formula, symmetry, case, functional, remark, result
4H-SiC, P63mc, "vanadium (V, which isn't a vacancy) on Si's site next to a vacancy of Si", HSE06, V_Si–v_Si(+1) can rearrange into a lower defect; V_Si–v_Si can rearrange into a lower defect; v_Si can rearrange into a lower defect, binding energy (positive if they attract) (V_Si(+1) + v_Si(0) → V_Si–v_Si(+1)) 0.02 eV
wurtzite AlN, #186, substitutional gallium on the aluminum site complexed with substitutional zinc on the aluminum site (Ga_Al–Zn_Al), HSE06, -, binding energy (positive if they attract) (Fermi level at the valence band's top) 0.02 eV; binding energy (positive if they attract) (Fermi level at mid-gap) -0.02 eV; binding energy (positive if they attract) (Fermi level at the conduction band's bottom) -0.02 eV; binding energy (positive if they attract) (between neutral defects) 0.00 eV
monoclinic HfO2, P21/c, S on O's site next to interstitial Cu, PBE0, the host may rearrange around S_O–Cu_i(+8); S_O–Cu_i(+8) may not be converged; the host may rearrange around S_O(+6); S_O(+6) may not be converged; a level of S_O–Cu_i may be missing, binding energy (positive if they attract) (S_O(+6) + Cu_i(+2) → S_O–Cu_i(+8)) -2.25 eV
diamond-cubic Ge, Fd-3m, Bi on Ge's site next to P on Ge's site, r2SCAN, -, binding energy (positive if they attract) (Bi_Ge(+1) + P_Ge(+1) → Bi_Ge–P_Ge(+2)) -0.31 eV
hexagonal La2O3, -, lanthanum–oxygen divacancy (Vac_La–Vac_O), HSE06, the host may rearrange around v_La–v_O(+1); the host may rearrange around v_La(-1), binding energy (positive if they attract) (v_La(-1) + v_O(+2) → v_La–v_O(+1)) 1.00 eV
C-type Y2O3, -, substitutional calcium on the yttrium site complexed with substitutional nitrogen on the oxygen site (Ca_Y–N_O), HSE06, -, binding energy (positive if they attract) (Ca_Y(-1) + N_O(+4) → Ca_Y–N_O(+3)) 1.71 eV; binding energy (positive if they attract) (Ca_Y(-1) + N_O(+3) → Ca_Y–N_O(+2)) 1.65 eV; binding energy (positive if they attract) (Ca_Y(-1) + N_O(+2) → Ca_Y–N_O(+1)) 0.77 eV; binding energy (positive if they attract) (Ca_Y(-1) + N_O(0) → Ca_Y–N_O(-1)) 0.03 eV; binding energy (positive if they attract) (Ca_Y(-1) + N_O(-1) → Ca_Y–N_O(-2)) -0.58 eV
diamond (C), -, phosphorus on a lattice site complexed with silicon on a lattice site (P_C–Si_C), HSE06, -, binding energy (positive if they attract) (P_C(+1) + Si_C(0) → P_C–Si_C(+1)) -1.85 eV; binding energy (positive if they attract) (P_C(0) + Si_C(0) + e⁻ → P_C–Si_C(-1)) -1.01 eV
HfSiO4, #141, substitutional boron on the silicon site complexed with substitutional boron on the silicon site (B_Si–B_Si), HSE06, -, binding energy (positive if they attract) (Fermi level at mid-gap) -0.15 eV; binding energy (positive if they attract) (Fermi level at the conduction band's bottom) -0.15 eV
rutile TiO2, P42/mnm, vacancy of O next to interstitial H, HSE06, sensitive to the host's soft mode; v_O–H_i(+3) may not be converged, binding energy (positive if they attract) (v_O(+2) + H_i(+1) → v_O–H_i(+3)) -0.04 eV
HfZrO4, Pc, "La on Hf's site next to Mg on Hf's site, an ordered alloy", r2SCAN, the host may rearrange around La_Hf–Mg_Hf(+2); the host may rearrange around La_Hf(+1); the host may rearrange around Mg_Hf(+1); a lower state of Mg_Hf(+1) may be missing, binding energy (positive if they attract) (La_Hf(+1) + Mg_Hf(+1) → La_Hf–Mg_Hf(+2)) 0.94 eV
monoclinic ZrO2, -, interstitial hydrogen complexed with an oxygen interstitial (H_i–O_i), HSE06, -, binding energy (positive if they attract) (Fermi level at mid-gap) 1.01 eV; binding energy (positive if they attract) (Fermi level at the conduction band's bottom) -0.16 eV; binding energy (positive if they attract) (between neutral defects) 2.61 eV
cubic ZnSe, -, substitutional aluminum on the zinc site complexed with substitutional chlorine on the selenium site (Al_Zn–Cl_Se), r2SCAN, -, binding energy (positive if they attract) (Al_Zn(+1) + Cl_Se(+1) → Al_Zn–Cl_Se(+2)) -0.48 eV